Mn$_2$VO$_5$ (C2/m)
functional: r2SCAN+U
unit cell volume: 434.2 Å³
number of atoms in the cell: 32

Pt$_2$Sn$_3$ (P2$_1$/m)
functional: PBEsol
unit cell volume (10 atoms): 222.6 Å³
volume per atom: 22.26 Å³

CaBi$_2$Te$_4$ (R$\bar{3}$m)
functional: HSE06+D3
unit cell volume (hexagonal axes, Z = 3): 676.2 Å³

δ-HfN
functional: PBEsol
unit cell volume (Z = 4): 90.53 Å³
volume per atom: 11.32 Å³

Pb$_3$Si$_3$C$_2$ (P3m1)
functional: LDA
unit cell volume (Z = 1): 180.3 Å³

Ac2O3 (P-3m1)
functional: HSE06
unit cell volume (5 atoms): 90.97 Å³
volume per atom: 18.19 Å³

CaRuSi$_2$ (P2$_1$/m)
functional: r2SCAN
unit cell volume (8 atoms): 144.4 Å³

SrLaBi (Imm2)
functional: PBEsol
unit cell volume (Z = 4): 420.2 Å³

C14H10 (P21)
functional: r2SCAN+D3(BJ)
unit cell volume: 451.9 Å³
number of formula units Z: 2

ZrNbCN (Pmma)
functional: SevenNet-0 (machine-learned potential)
unit cell volume: 95.42 Å³
number of formula units Z: 2

Li$_2$TaNbO$_6$ (R3)
functional: MACE-MPA-0 (machine-learned potential)
unit cell volume (hexagonal axes): 350.7 Å³
number of formula units Z: 3
volume per atom: 11.69 Å³

hexagonal perovskite Ba$_5$Nb$_4$O$_{15}$
functional: PBE+D3
unit cell volume (Z = 1): 344.4 Å³

wurtzite BeO (P6$_3$mc)
functional: revPBE
unit cell volume (Z = 2): 28.60 Å³
volume per atom: 7.150 Å³

NaSi3BO8 (P-1)
functional: AM05
unit cell volume (26 atoms): 303.9 Å³
volume per atom: 11.69 Å³

monoclinic Sr$_2$CaWO$_6$
functional: r2SCAN
unit cell volume: 277.2 Å³
number of formula units Z: 2

C$_4$H$_3$KO$_4$ (Pbcm)
functional: r2SCAN+rVV10
unit cell volume (Z = 4): 537.6 Å³

Ba$_3$PtV$_4$(PO$_4$)$_8$ (P1)
functional: r2SCAN+U
unit cell volume (Z = 1): 661.4 Å³

PbHg$_4$S$_5$ (I4/mmm)
functional: N12
unit cell volume (20 atoms): 437.2 Å³
volume per atom: 21.86 Å³

HfTiSe$_4$ (Imma)
functional: MACE-MPA-0 (machine-learned potential)
unit cell volume: 590.7 Å³
number of formula units Z: 4

Ba2PdAg3Ga4 (P-4m2)
functional: r2SCAN+SOC
unit cell volume: 229.3 Å³
number of formula units Z: 1

YAuGe (P63mc)
functional: r2SCAN
unit cell volume (6 atoms): 125.6 Å³
volume per atom: 20.93 Å³

Ca$_3$Lu$_4$O$_9$ (R32)
functional: MACE-MPA-0+D3(BJ) (machine-learned potential)
unit cell volume (hexagonal axes): 682.8 Å³
number of formula units Z: 3

rock-salt CdTe (Fm-3m)
functional: r2SCAN
unit cell volume (Z = 4): 225.8 Å³
volume per atom: 28.22 Å³

CrCo (P-6m2)
functional: mBEEF
unit cell volume (2 atoms): 20.66 Å³